DFT results

Formula, Space group, Case, Functional, Result
Al6P2AsSb3, P3m1, -3% biaxial strain in the (11-20) plane, DFT (r2SCAN), minimum optical phonon frequency ω_min at the Γ point (imaginary modes negative) 34.53 cm-1
Pb6SSe5, C2/m, +0.5% biaxial strain in the (100) plane, GFN1-xTB (tight binding), minimum optical phonon frequency ω_min at the Γ point (imaginary modes negative) -73.72 cm-1
Ge7Si3, Imm2, -, PET-MAD-S 1.6 (machine-learned potential), minimum optical phonon frequency ω_min at the Γ point (imaginary modes negative) 64.45 cm-1
VP2, "C2/m, #12", +1.6% uniaxial strain parallel to [001], DFT (PBEsol), minimum optical phonon frequency ω_min at the Γ point (imaginary modes negative) 220.6 cm-1
Ba3PtO4, "I4/mmm, #139", -, MACE-MPA-0 (machine-learned potential), minimum optical phonon frequency ω_min at the Γ point (imaginary modes negative) -55.77 cm-1
Sn6STe5, "P-3m1, #164", pressurized to 3 GPa, DFT (PBEsol), minimum optical phonon frequency ω_min at the Γ point (imaginary modes negative) 37.49 cm-1
B1 ScN, -, "+4.5% strain along [111], no Poisson relaxation", DFT (LDA), minimum optical phonon frequency ω_min at the Γ point (imaginary modes negative) 266.6 cm-1
Ba2CaGeTe4, "P2/m, #10", lattice fixed to that of Ba2CaSnTe4, DFT (PBEsol), minimum optical phonon frequency ω_min at the Γ point (imaginary modes negative) -42.61 cm-1; direction-averaged optical dielectric constant 8.983; isotropically averaged refractive index n(λ → ∞) 2.997
HgMg3Se3Te, "P3m1, #156", -1.2% (11-20) biaxial strain, PET-OMat-S+D3(BJ) (machine-learned potential), minimum optical phonon frequency ω_min at the Γ point (imaginary modes negative) 18.75 cm-1
SrB2PtO6, "R-3, #148", +2% (11-20) biaxial strain, DFT (PBEsol), minimum optical phonon frequency ω_min at the Γ point (imaginary modes negative) 107.7 cm-1; direction-averaged optical dielectric constant 4.500; isotropically averaged refractive index n(λ → ∞) 2.121
Rb2AuCuSe2, "C2/m, #12", +1% uniaxial strain parallel to [100], DFT (r2SCAN), minimum optical phonon frequency ω_min at the Γ point (imaginary modes negative) 27.21 cm-1; direction-averaged optical dielectric constant 4.427; isotropically averaged refractive index n(λ → ∞) 2.104
TaNbCo6Al4, "I4/mmm, #139", -, DFT (PBEsol), minimum optical phonon frequency ω_min at the Γ point (imaginary modes negative) 103.3 cm-1
CdRhTe, F-43m, -, SOGGA, minimum optical phonon frequency ω_min at the Γ point (imaginary modes negative) 128.0 cm-1
Nb3Mo3Pt2, "R32, #155", -, DFT (r2SCAN), minimum optical phonon frequency ω_min at the Γ point (imaginary modes negative) 75.74 cm-1
Sc4Pd4Cu4Ga2AlIn, I-42m, -, PET-OMAD-S (machine-learned potential), minimum optical phonon frequency ω_min at the Γ point (imaginary modes negative) 63.82 cm-1
Pt5Au, "P4/mmm, #123", -, EAM (force field), minimum optical phonon frequency ω_min at the Γ point (imaginary modes negative) 48.73 cm-1
TiNb5W2Al4, "I4mm, #107", sheared by +2.4% between the [110] and [001] axes, DFT (PBEsol), minimum optical phonon frequency ω_min at the Γ point (imaginary modes negative) 43.36 cm-1
Pt4Cu3Al3, "P3m1, #156", -, DFT (PBEsol), minimum optical phonon frequency ω_min at the Γ point (imaginary modes negative) 41.08 cm-1
CdPbSTe, Pmm2, -, DFT (r2SCAN), minimum optical phonon frequency ω_min at the Γ point (imaginary modes negative) 44.33 cm-1
CaMgAgY, "F-43m, #216", +1.2% uniaxial strain parallel to [110], DFT (r2SCAN), minimum optical phonon frequency ω_min at the Γ point (imaginary modes negative) 66.28 cm-1
HfSeH2, "Pmn21, #31", -, PET-OMAD-S (machine-learned potential), minimum optical phonon frequency ω_min at the Γ point (imaginary modes negative) 101.6 cm-1
B2 CoGa, Pm-3m, +2.25% shear strain between [001] and [110], optB88-vdW, minimum optical phonon frequency ω_min at the Γ point (imaginary modes negative) 211.2 cm-1
Cu2GeTe3, "Imm2, #44", "+2% biaxial strain in (010), no Poisson relaxation", PET-MAD-S 1.6 (machine-learned potential), minimum optical phonon frequency ω_min at the Γ point (imaginary modes negative) 53.18 cm-1
ScRuNiZn, "Pmmm, #47", -, PET-OMat-S (machine-learned potential), minimum optical phonon frequency ω_min at the Γ point (imaginary modes negative) 116.9 cm-1
InGa5ScP7, "R3m, #160", -, DFT (PBEsol), minimum optical phonon frequency ω_min at the Γ point (imaginary modes negative) 16.24 cm-1
PbNb2GaSb2, "P-4m2, #115", -, hybrid DFT (HSE06), minimum optical phonon frequency ω_min at the Γ point (imaginary modes negative) 78.63 cm-1
In3GaPSb3, Pm, +4.5% shear strain between [001] and [010], SOGGA, minimum optical phonon frequency ω_min at the Γ point (imaginary modes negative) 22.90 cm-1
chalcopyrite BeGeN2, -, -, MACE-MPA-0 (machine-learned potential), minimum optical phonon frequency ω_min at the Γ point (imaginary modes negative) 255.6 cm-1
MoCo2, "Fd-3m, #227", -, SevenNet-0 (machine-learned potential), minimum optical phonon frequency ω_min at the Γ point (imaginary modes negative) 40.33 cm-1
Ag3ZrF7, "Cm, #8", lattice fixed to that of Ag3TiF7, DFT (PBEsol), minimum optical phonon frequency ω_min at the Γ point (imaginary modes negative) 28.08 cm-1; direction-averaged optical dielectric constant 3.484; isotropically averaged refractive index n(λ → ∞) 1.867
BaAlAu2Zn, "I-4m2, #119", -, MACE-MPA-0 (machine-learned potential), minimum optical phonon frequency ω_min at the Γ point (imaginary modes negative) 57.23 cm-1
Sc2SrSnO6, R3, -, SevenNet-0 (machine-learned potential), minimum optical phonon frequency ω_min at the Γ point (imaginary modes negative) 112.1 cm-1